V4OF6 (space group P4/mmm); r2SCAN+U; energy change from FM to the most stable non-FM ordering -188 meV per magnetic atom